DFT (PBEsol) gives cubic O2Zr (space group Fm-3m) a cell volume V of 129.1 Å³ and a number of atoms in the cell of 12.
r2SCAN meta-GGA gives Ag2H4Pd (space group I4/mmm) a unit cell volume (Z = 2) of 149.7 Å³.
revTPSS predicts that CuSe2Tl (space group I-42d) has a conventional cell volume of 412.2 Å³ and a number of formula units Z of 4.
DFT (PBEsol) gives AgCo4Ru3 (space group Cm) a cell volume (16 atoms) of 197.8 Å³.
PBE+D3(BJ) gives cubic CsF3Pb (space group Pm-3m) a cell volume of 117.3 Å³ and a number of atoms in the cell of 5.
DFT (PBE) gives AgF8Hg (space group P-1) a unit cell volume of 177.2 Å³ and a number of atoms in the cell of 10.
DFT (PBEsol) gives AuCs3O (space group P6_3/mmc) a cell volume V (10 atoms) of 356.3 Å³.
r2SCAN meta-GGA predicts that Ba3Ir2O9 (space group R-3c) has a volume of the unit cell (hexagonal axes) of 1225 Å³ and a number of atoms in the cell of 84.
r2SCAN meta-GGA predicts that NpPd8 (space group I4/mmm) has a volume of the unit cell of 288.7 Å³ and a number of formula units Z of 2.
HSE06 hybrid DFT gives CV (space group Cmcm) (remark: doubtful: it relaxed to a cell whose proportions differ from the given one's by over 8%) a unit-cell volume of 66.14 Å³ and a number of formula units Z of 4.
r2SCAN+SOC predicts that CuZnZr4 (space group P4/mmm) has a unit-cell volume (Z = 1) of 119.0 Å³ and a volume per atom of 19.83 Å³.
revTPSS gives Pb2NbO2(SeO3)2Cl (space group P21) a unit cell volume (Z = 2) of 473.8 Å³ and a volume per atom of 16.92 Å³.
MACE-MPA-0 (machine-learned potential) predicts that ordered Mg0.5Cd0.5O (space group I-42d) has a conventional cell volume of 230.8 Å³ and a number of atoms in the cell of 16.
DFT (PBEsol) gives antiperovskite OPbSr3 (space group Pm-3m) a cell volume (Z = 1) of 134.5 Å³.
r2SCAN+rVV10 predicts that Al2Se6Zn3 (space group R3) has a cell volume V (hexagonal axes, Z = 3) of 776.8 Å³ and a volume per atom of 23.54 Å³.
r2SCAN+U gives CrNi2O6Os (space group R-3) a unit cell volume (hexagonal axes) of 307.8 Å³ and a number of atoms in the cell of 30.